crystal & symmetry & method & result \\
\hline
Sr2GdTaO6 & C2/m & r2SCAN & volume of the conventional unit cell 288.2 Å³; number of formula units Z 2 \\
triclinic Ca7F48MgNb8 & P-1 & r2SCAN & cell volume V (64 atoms) 1096 Å³ \\
NbCo & Pmma & r2SCAN & unit cell volume (Z = 2) 55.65 Å³ \\
TiTeHI & R3m & LDA & volume of the conventional unit cell (hexagonal axes, 12 atoms) 230.5 Å³ \\
trigonal S6Se2VW3 & P3m1 & r²SCAN+D3(BJ)-ATM & unit-cell volume 224.3 Å³; number of atoms in the cell 12 \\
orthorhombic NiPdSi2 & Pmc21 & PET-OMat-S (machine-learned potential) & conventional cell volume (Z = 2) 108.3 Å³; volume per atom 13.54 Å³ \\
InSiCN & P3m1 & r2SCAN & unit cell volume 50.39 Å³; number of atoms in the cell 4; volume per atom 12.60 Å³ \\
orthorhombic BrFGe & Pmn21 & rVV10 & volume of the unit cell 130.6 Å³; number of formula units Z 2 \\
La3MnN5 & I4/mcm & r2SCAN & unit cell volume 528.1 Å³; number of atoms in the cell 36; volume per atom 14.67 Å³ \\
hexagonal GaPd2 & P6/mmm & r2SCAN & cell volume (Z = 1) 45.93 Å³ \\
cubic Br6K2V & Fm-3m & r2SCAN & cell volume (Z = 4) 1098 Å³ \\
triclinic As5CdCuSi3 & P1 & r²SCAN+rVV10 & volume of the unit cell 216.3 Å³; number of atoms in the cell 10; volume per atom 21.63 Å³ \\
tetragonal FeNiTi4 & P4/mmm & EAM (force field) & volume of the conventional unit cell (Z = 1) 91.40 Å³ \\
trigonal Cu8Na3Se8 & P-3m1 & r²SCAN+rVV10 & cell volume 373.7 Å³; number of formula units Z 1 \\
orthorhombic Be2HgSSe2 & Cmc21 & HSE06 & unit cell volume 463.8 Å³; number of formula units Z 4 \\
Cs2KLi3Se3O12 & Imm2 & HSE06 & cell volume (42 atoms) 805.0 Å³ \\
Al4HfTaC5 & R3m & PBEsol & volume of the unit cell (hexagonal axes, Z = 3) 376.1 Å³; volume per atom 11.40 Å³ \\
SnPb8Si & Cm & PET-OMat-S (machine-learned potential) & conventional cell volume (20 atoms) 800.5 Å³; volume per atom 40.02 Å³ \\
rhombohedral AlInN4Sc2 & R3m & PET-MAD-S 1.6 (machine-learned potential) & volume of the conventional unit cell (hexagonal axes) 260.0 Å³; number of formula units Z 3 \\
orthorhombic Ni6Pd2SbSn3 & Pmm2 & HSE06 & volume of the conventional unit cell 191.8 Å³; number of formula units Z 1 \\
orthorhombic La2S5Zr & Pnma & revPBE+D3 & volume of the unit cell 670.4 Å³; number of atoms in the cell 32 \\
hexagonal Fe3Sn & P63/mmc & SevenNet-l3i5 (machine-learned potential) & conventional cell volume 111.4 Å³; number of atoms in the cell 8; volume per atom 13.92 Å³ \\
rhombohedral RbS2Y & R-3m & PBEsol & volume of the unit cell (hexagonal axes) 317.1 Å³; number of formula units Z 3 \\
geikielite (MgTiO3) & R-3 & SevenNet-0 (machine-learned potential) & unit cell volume (hexagonal axes) 316.4 Å³; number of atoms in the cell 30; volume per atom 10.55 Å³ \\
tetragonal BiHSr2 & P4/nmm & r2SCAN & unit cell volume (8 atoms) 226.2 Å³ \\
monoclinic MoPO4·H2O & C2/c & r2SCAN & unit-cell volume 365.8 Å³; number of atoms in the cell 36; volume per atom 10.16 Å³ \\
tetragonal Ge2Ir2Sm & I4/mmm & HSE06 & cell volume (Z = 2) 185.2 Å³ \\
2H-MoSe2 & - & HSE06 & unit cell volume 136.1 Å³; number of atoms in the cell 6; volume per atom 22.69 Å³ \\
tetragonal AlInN4SiZn & I-4 & r2SCAN & unit cell volume 183.4 Å³; number of atoms in the cell 16 \\
perovskite O3VY & Pnma & HSE06 & cell volume V (Z = 4) 223.8 Å³ \\
rhombohedral LaMg2Ni9 & R-3m & PBEsol & unit cell volume (hexagonal axes, Z = 3) 474.1 Å³ \\
YNiCuZn & R3m & SevenNet-0 (machine-learned potential) & volume of the conventional unit cell (hexagonal axes) 206.5 Å³; number of formula units Z 3 \\